We ran HSE06 on FrNi2Se3 (R-3m, rhombohedral) and found that its calculated bandgap is 0.98 eV. We ran r²SCAN on Sr2Au3InGe4 (P-4m2, tetragonal) and found that its calculated bandgap is 0.00 eV. When Ti8NbVCo2 (I4/mmm, tetragonal) (+1% biaxial strain in the (001) plane) is calculated with HSE06, the calculated bandgap is 0.00 eV. Measurements on SrBi2Ta2O9 (Cmc21) find a band gap of 3.94 eV (photoconductivity). We ran HSE06 on SrBi2Ta2O9 (I4/mmm, tetragonal) and found that its calculated bandgap is 3.59 eV. When Al2SSe2 (I4_1md, tetragonal) is calculated with HSE06, the calculated bandgap is 3.61 eV. We ran r²SCAN on Na2LiTi3C3 (Cmcm) and found that its calculated bandgap is 0.68 eV. Experimentally, AgGaO2 (Pna21) has a band gap of 2.18 eV (β, cristobalite structure). When AgGaO2 (Pna21) is calculated with r²SCAN, the calculated bandgap is 0.72 eV. When Cu2TaF8 (P-3m1, trigonal) is calculated with r2SCAN+U, the calculated bandgap is 0.00 eV.